Calculated properties

Task: estimate the r2SCAN+rVV10 result for ZrIr3 (100) [Pm-3m] grown on Nb2C (011) [Pnma].
Answer: work of separation 4.68 J/m², shortest distance across 2.05 Å and contact potential 1.28 eV

Task: estimate the r2SCAN+rVV10 result for ZrTe3 (10-1) [P21/m] grown on Bi2Te3 (0001) [R-3m] (remark: this method failed a lab check: work of separation).
Answer: work of separation 0.304 J/m²

Q: What does r2SCAN+rVV10 give for CaPtO3 (110) [Cmcm] grown on ZrO2 (110) [Pca21]?
A: The work of separation is 2.58 J/m², the shortest distance across is 2.03 Å and the interface dipole is 0.89 eV.

Task: estimate the r2SCAN+rVV10 result for MoTe2 (001) [P21/m] grown on CuMnAs (110) [P4/nmm].
Answer: work of separation 1.01 J/m², shortest distance across 2.55 Å and contact potential 0.67 eV

Task: estimate the r2SCAN+rVV10 result for SnSb2Te4 (0001) [R-3m] grown on BaMg2Sb2 (0001) [P-3m1].
Answer: work of separation 0.419 J/m², shortest distance across 3.02 Å and interface dipole 0.0239 eV

Task: estimate the r2SCAN+rVV10 result for Sr2NBr (10-14) [R-3m] grown on SrAgP (10-12) [P63/mmc], coincidence cell 2.
Answer: work of separation 0.800 J/m², shortest distance across 2.27 Å and interface dipole -1.01 eV

Q: What does r2SCAN+rVV10 give for Co2MnSn (110) [Fm-3m] grown on CdSnP2 (110) [I-42d] (remark: this method failed a lab check: work of separation)?
A: The work of separation is 2.28 J/m².

Q: What does r2SCAN+rVV10 give for AuZn (110) [Pm-3m] grown on Zn2PN3 (100) [Cmc21] (remark: this method failed a lab check: work of separation)?
A: The work of separation is 1.82 J/m².

Q: What does r2SCAN+rVV10 give for ZnSnSb2 (110) [I-42d] grown on YF3 (010) [Pnma]?
A: The work of separation is 0.293 J/m², the shortest distance across is 2.61 Å and the interface dipole is -0.0161 eV.

Task: estimate the r2SCAN+rVV10 result for Bi2Se3 (0001) [R-3m] grown on PbSe (111) [Fm-3m].
Answer: work of separation 0.38 J/m² and shortest distance across 3.34 Å

Q: What does r2SCAN+rVV10 give for MoTe2 (001) [P21/m] grown on ZrRu (110) [Pm-3m]?
A: The work of separation is 1.86 J/m², the shortest distance across is 2.55 Å and the contact potential is 0.412 eV.

Q: What does r2SCAN+rVV10 give for Fm-3m Pt(111) on R-3 NaBiO3(0001) (remark: this method failed a lab check: work of separation)?
A: The work of separation is 1.29 J/m².